Simulation summary

Crystal; Space group; System; Theory; Result; expt.
caesium silver bismuth bromide double perovskite; -; at 6 gigapascals; PBEsol; lowest optical phonon at the zone centre (negative if imaginary) -35.11 cm⁻¹; -
Li2PdIn; F-43m; using the Li2PdAl cell parameters; PBEsol; lowest optical phonon at the zone centre (negative if imaginary) 192.9 cm⁻¹; -
MgMoN2; P63/mmc; (0001)-plane biaxial strain: -2%; PBEsol; "lowest optical phonon at the zone centre (negative if imaginary) 127.4 cm⁻¹; mean lattice thermal conductivity at 300 K 68.93 W/(m K); lattice thermal conductivity across the c axis at 300 K 85.88 W/(m K); lattice thermal conductivity along the c axis at 300 K 35.04 W/(m K); mean lattice thermal conductivity at 300 K with a single isotope of each element 87.62 W/(m K)"; -
trigonal barium silicide; P-3m1; (0001)-plane biaxial strain: -1.5%; revPBE; lowest optical phonon at the zone centre (negative if imaginary) 131.1 cm⁻¹; -
LiGaO2 (lithium metagallate); I41/amd; -; PBEsol; lowest optical phonon at the zone centre (negative if imaginary) 170.2 cm⁻¹; -
cubic tripotassium bismuthide; -; -; PBEsol; lowest optical phonon at the zone centre (negative if imaginary) 55.74 cm⁻¹; -
AgSn; P-3m1; on the lattice of AgAl; PET-OMAD-S (machine-learned potential); lowest optical phonon at the zone centre (negative if imaginary) 51.29 cm⁻¹; -
SiC (carborundum); P3m1; under uniaxial strain of +1% in the [1-100] direction; PBEsol; "lowest optical phonon at the zone centre (negative if imaginary) 173.5 cm⁻¹; mean lattice thermal conductivity at 300 K 283.9 W/(m K); lattice thermal conductivity across the c axis at 300 K 326.0 W/(m K); lattice thermal conductivity along the c axis at 300 K 199.6 W/(m K); mean lattice thermal conductivity at 300 K with a single isotope of each element 317.3 W/(m K)"; "unstrained SiC (6H, P63mc): thermal conductivity = 490 W/(m K) (in the basal plane, 298 K), thermal conductivity = 273 W/(m K) (single crystal, along c, 300 K, semi-insulating); unstrained SiC (hexagonal (listed as wurtzite), P63mc): thermal conductivity = 4.9 W/(cm K)"
TaNbC2; P4/mmm; -; PET-MAD-S 1.6 (machine-learned potential); lowest optical phonon at the zone centre (negative if imaginary) 28.78 cm⁻¹; -
tetragonal palladous oxide; P42/mmc; at 15 gigapascals; PBE; lowest optical phonon at the zone centre (negative if imaginary) 154.7 cm⁻¹; -
NaNCO; R3m; (0001)-plane biaxial strain: +0.5%; PBEsol; lowest optical phonon at the zone centre (negative if imaginary) 114.6 cm⁻¹; -
InScAl2N4; R-3m; -; PET-OMAD-S (machine-learned potential); "lowest optical phonon at the zone centre (negative if imaginary) 113.4 cm⁻¹; mean lattice thermal conductivity at 300 K 11.24 W/(m K); lattice thermal conductivity across the c axis at 300 K 12.82 W/(m K); lattice thermal conductivity along the c axis at 300 K 8.085 W/(m K); mean lattice thermal conductivity at 300 K with a single isotope of each element 11.25 W/(m K)"; -
cubic barium difluoride; Fm-3m; -; PBEsol; "lowest optical phonon at the zone centre (negative if imaginary) 182.1 cm⁻¹; mean electronic relative permittivity 2.416; mean lattice thermal conductivity at 300 K 6.648 W/(m K); mean lattice thermal conductivity at 300 K with a single isotope of each element 6.663 W/(m K); long-wavelength refractive index (mean over directions) 1.554; birefringence (extraordinary less ordinary index) 0.000"; electronic permittivity = 2.17 (fluorite, 298 K), thermal conductivity = 12 W/(m K), refractive index = 1.47 (nominal over transparency range)
TiSi2C3; P3m1; (0001)-plane biaxial strain: +1.5%; PBEsol; "lowest optical phonon at the zone centre (negative if imaginary) 137.3 cm⁻¹; mean lattice thermal conductivity at 300 K 112.9 W/(m K); lattice thermal conductivity across the c axis at 300 K 140.2 W/(m K); lattice thermal conductivity along the c axis at 300 K 58.35 W/(m K); mean lattice thermal conductivity at 300 K with a single isotope of each element 127.0 W/(m K)"; -
LaZn3; Pm-3m; -; PBEsol; lowest optical phonon at the zone centre (negative if imaginary) -43.22 cm⁻¹; -
Ti3W3Al2; R32; -; PBEsol; lowest optical phonon at the zone centre (negative if imaginary) 70.32 cm⁻¹; -